monoclinic Bi₂S₃O₁₂ [C2/c] | r2SCAN meta-GGA | mean atoms-in-molecules (AIM) basin volume for Bi 16.5 Å3 | mean atoms-in-molecules (AIM) basin volume for S 3.5 Å3 | mean atoms-in-molecules (AIM) basin volume for O 15.1 Å3
tetragonal FeV₃ [P4/mmm] | r2SCAN meta-GGA | mean atoms-in-molecules (AIM) basin volume for V 11.7 Å3 | mean atoms-in-molecules (AIM) basin volume for Fe 15.4 Å3
monoclinic NiCoTi₄P₂ [Pm] | r2SCAN meta-GGA | mean atoms-in-molecules (AIM) basin volume for Ti 10.2 Å3 | mean atoms-in-molecules (AIM) basin volume for Co 16.2 Å3 | mean atoms-in-molecules (AIM) basin volume for Ni 16.2 Å3 | mean atoms-in-molecules (AIM) basin volume for P 18.8 Å3
tetragonal CuBaAs [I4₁md] | r²SCAN+rVV10 | mean atoms-in-molecules (AIM) basin volume for Ba 26.1 Å3 | mean atoms-in-molecules (AIM) basin volume for Cu 18.4 Å3 | mean atoms-in-molecules (AIM) basin volume for As 28.9 Å3
orthorhombic AuNb₅Ta₆ [Immm] | r2SCAN meta-GGA | mean atoms-in-molecules (AIM) basin volume for Ta 18.1 Å3 | mean atoms-in-molecules (AIM) basin volume for Nb 16.7 Å3 | mean atoms-in-molecules (AIM) basin volume for Au 22.7 Å3
tetragonal Al₉MgSc₂ [P4/mmm] | r2SCAN meta-GGA | mean atoms-in-molecules (AIM) basin volume for Sc 11.6 Å3 | mean atoms-in-molecules (AIM) basin volume for Mg 5.7 Å3 | mean atoms-in-molecules (AIM) basin volume for Al 19.6 Å3
Pt2Cu5Au2 [C2/m] | r2SCAN meta-GGA | mean atoms-in-molecules (AIM) basin volume for Pt 17.3 Å3 | mean atoms-in-molecules (AIM) basin volume for Cu 11.2 Å3 | mean atoms-in-molecules (AIM) basin volume for Au 17.8 Å3
monoclinic NbYbO₄ [C2/c] | r2SCAN meta-GGA | mean atoms-in-molecules (AIM) basin volume for Yb 11.6 Å3 | mean atoms-in-molecules (AIM) basin volume for Nb 9.5 Å3 | mean atoms-in-molecules (AIM) basin volume for O 12.6 Å3
Ca3Au4In2Ga2 [P-3m1] | r2SCAN meta-GGA | mean atoms-in-molecules (AIM) basin volume for Ca 13.6 Å3 | mean atoms-in-molecules (AIM) basin volume for Au 30.4 Å3 | mean atoms-in-molecules (AIM) basin volume for In 23.9 Å3 | mean atoms-in-molecules (AIM) basin volume for Ga 20.1 Å3
trigonal Ag₂PtMg₃ [P-3m1] | r2SCAN meta-GGA | mean atoms-in-molecules (AIM) basin volume for Mg 5.8 Å3 | mean atoms-in-molecules (AIM) basin volume for Pt 32.6 Å3 | mean atoms-in-molecules (AIM) basin volume for Ag 26.2 Å3
cubic PdNi₄Ta [F-43m] | r2SCAN meta-GGA | mean atoms-in-molecules (AIM) basin volume for Ta 13.0 Å3 | mean atoms-in-molecules (AIM) basin volume for Ni 10.9 Å3 | mean atoms-in-molecules (AIM) basin volume for Pd 15.7 Å3
orthorhombic AlFe₄La [Cmmm] | r2SCAN meta-GGA | mean atoms-in-molecules (AIM) basin volume for La 21.0 Å3 | mean atoms-in-molecules (AIM) basin volume for Fe 15.9 Å3 | mean atoms-in-molecules (AIM) basin volume for Al 13.5 Å3
orthorhombic ReUB₄ [Cmmm] | r2SCAN meta-GGA | mean atoms-in-molecules (AIM) basin volume for U 16.6 Å3 | mean atoms-in-molecules (AIM) basin volume for Re 13.9 Å3 | mean atoms-in-molecules (AIM) basin volume for B 7.8 Å3
monoclinic Sr₂Ge₂Si [C2/m] | r2SCAN meta-GGA | mean atoms-in-molecules (AIM) basin volume for Sr 20.6 Å3 | mean atoms-in-molecules (AIM) basin volume for Ge 31.0 Å3 | mean atoms-in-molecules (AIM) basin volume for Si 27.5 Å3
triclinic CuLiP₃O₉ [P-1] | r²SCAN+U | mean atoms-in-molecules (AIM) basin volume for Li 3.3 Å3 | mean atoms-in-molecules (AIM) basin volume for Cu 9.2 Å3 | mean atoms-in-molecules (AIM) basin volume for P 2.8 Å3 | mean atoms-in-molecules (AIM) basin volume for O 15.6 Å3
trigonal BaAgTlCl₆ [P312] | r²SCAN+rVV10 | mean atoms-in-molecules (AIM) basin volume for Tl 17.6 Å3 | mean atoms-in-molecules (AIM) basin volume for Ag 19.1 Å3 | mean atoms-in-molecules (AIM) basin volume for Ba 28.3 Å3 | mean atoms-in-molecules (AIM) basin volume for Cl 32.8 Å3